Calculated properties

optB88-vdW gives AuInClBr (Amm2, no. 38) a cell volume (Z = 2) of 204.1 Å³.